DFT results

Compound & Symmetry & Method & Remark & Net moment per formula unit [μB] \\
\hline
SrLaNiTaO6 & F-43m & r²SCAN+U & - & 0.00 \\
Ba2ScTiO6 & Fm-3m & HSE06 hybrid DFT & another spin order may be lower & 1.0 \\
Cr2MnSbO6 & R3 & r2SCAN meta-GGA & another spin order may be lower & 10.01 \\
BaCuO2 & Cmcm & r2SCAN meta-GGA & - & 0.00 \\
SrB2O3F2 & P31m & r2SCAN meta-GGA & - & 0.00 \\
MgRh3O6 & P2/m & r2SCAN meta-GGA & - & 0.38 \\
spinel CdGa2O4 & - & r2SCAN meta-GGA & - & 0.00 \\
Ho4BS3 & R-3m & DFT-LDA & 4f moments left out; the magnetic order is undecided & 0.25 \\
DyOF & R-3m & PBEsol+SOC & other calculations of this phase find no net moment & 4.91 \\
TiMn4Te4 & I4/m & DFT (PBEsol) & doubtful; another spin order may be lower & 9.57 \\
Ca2Ni2Zn & C2/c & DFT (PBE) & - & 0.00 \\
Ti5TaBi2 & P4/mmm & r2SCAN meta-GGA & - & 0.00 \\
rocksalt NiO & - & LDA (VWN) & not the ground state & 0.00 \\
MgHfGe3O9 & P-1 & r2SCAN meta-GGA & - & 0.00 \\
Mn4FeGa & Cmmm & r2SCAN meta-GGA & - & 0.00 \\
Zr8Ni9Sn8 & F-43m & r2SCAN meta-GGA & - & 0.00 \\
Cr2Pt3 & I4/mmm & OFR2 & doubtful; another spin order may be lower & 1.80 \\
tetragonal SrTiO3 & - & DFT (PBE) & - & 0.00 \\
CaTiO3 & R3c & HSE06 hybrid DFT & - & 0.00 \\
SrCa2Ti2O7 & Cmc21 & HSE06 hybrid DFT & - & 0.00 \\
RbBaTiTaO6 & Cmc21 & r2SCAN meta-GGA & - & 0.00 \\
Ni3(BO3)2 kotoite & - & RPBE & in its own antiferromagnetic order & 0.00 \\
Hf3N & P6322 & r2SCAN meta-GGA & - & 0.00 \\
Hf5CrN6 & P4/mmm & DFT (PBE) & another spin order may be lower & 2.70 \\